Simulation summary

AuPuRbS3 (space group Cmcm) by r²SCAN+rVV10 -> avg. Bader vol. (Rb) 26.9 Å³, avg. Bader vol. (Au) 22.6 Å³, avg. Bader vol. (Pu) 18.5 Å³, avg. Bader vol. (S) 28.2 Å³
AuCa2Ge4Pt3 (space group P-4m2) by r²SCAN -> avg. Bader vol. (Ca) 13.8 Å³, avg. Bader vol. (Pt) 24.9 Å³, avg. Bader vol. (Au) 22.9 Å³, avg. Bader vol. (Ge) 16.7 Å³
C14 Laves phase HoTc2 by r²SCAN -> avg. Bader vol. (Ho) 15.2 Å³, avg. Bader vol. (Tc) 19.5 Å³
GeLaORu (space group P4/nmm) by r²SCAN+rVV10 -> avg. Bader vol. (La) 19.8 Å³, avg. Bader vol. (Ru) 19.5 Å³, avg. Bader vol. (Ge) 20.1 Å³, avg. Bader vol. (O) 14.1 Å³
AmO5SiV (space group P-1) by r²SCAN+U -> avg. Bader vol. (Am) 17.6 Å³, avg. Bader vol. (V) 7.8 Å³, avg. Bader vol. (Si) 2.8 Å³, avg. Bader vol. (O) 13.4 Å³
NbO6Sr2Zr (space group P4/mmm) by r²SCAN -> avg. Bader vol. (Sr) 17.1 Å³, avg. Bader vol. (Zr) 9.6 Å³, avg. Bader vol. (Nb) 9.8 Å³, avg. Bader vol. (O) 14.0 Å³
MgSn(SO4)2 (space group C2/m) by r²SCAN -> avg. Bader vol. (Mg) 4.6 Å³, avg. Bader vol. (Sn) 20.2 Å³, avg. Bader vol. (S) 3.5 Å³, avg. Bader vol. (O) 15.4 Å³
FGeO3P (space group P21/c) by r²SCAN+rVV10 -> avg. Bader vol. (Ge) 20.7 Å³, avg. Bader vol. (P) 2.7 Å³, avg. Bader vol. (O) 14.9 Å³, avg. Bader vol. (F) 16.1 Å³
NaSe2V (space group R-3m) by r²SCAN -> avg. Bader vol. (Na) 9.3 Å³, avg. Bader vol. (V) 10.9 Å³, avg. Bader vol. (Se) 31.8 Å³
ZrZnAl2 (space group P4/mmm) by r²SCAN -> avg. Bader vol. (Zr) 15.9 Å³, avg. Bader vol. (Zn) 17.8 Å³, avg. Bader vol. (Al) 16.6 Å³
CaCoGe2Rh (space group I-4m2) by r²SCAN -> avg. Bader vol. (Ca) 13.2 Å³, avg. Bader vol. (Co) 14.3 Å³, avg. Bader vol. (Rh) 19.6 Å³, avg. Bader vol. (Ge) 18.9 Å³
Cl4MnRbTl (space group P21/m) by r²SCAN+U+rVV10 -> avg. Bader vol. (Rb) 27.4 Å³, avg. Bader vol. (Tl) 32.2 Å³, avg. Bader vol. (Mn) 13.5 Å³, avg. Bader vol. (Cl) 33.5 Å³
MnP-type IrSi by r²SCAN -> avg. Bader vol. (Ir) 19.3 Å³, avg. Bader vol. (Si) 9.0 Å³
ordered Ba0.05Ca0.95 (space group P4/mmm) by r²SCAN -> avg. Bader vol. (Ba) 42.8 Å³, avg. Bader vol. (Ca) 44.2 Å³
ordered SnTe0.25S0.75 (space group Pmn21) by r²SCAN+rVV10 -> avg. Bader vol. (Sn) 25.6 Å³, avg. Bader vol. (Te) 37.4 Å³, avg. Bader vol. (S) 28.1 Å³
CuS2Tb (space group P21/c) by r²SCAN -> avg. Bader vol. (Tb) 15.7 Å³, avg. Bader vol. (Cu) 12.4 Å³, avg. Bader vol. (S) 23.2 Å³